compound & space group & method & mean atomic volume [Å^3/atom] \\
\hline
AgAu$_2$In & P4/mmm, tetragonal & SevenNet-0 (machine-learned potential) & 19.0 \\
In$_4$AuSb$_5$ & Imm2, orthorhombic & r²SCAN & 34.0 \\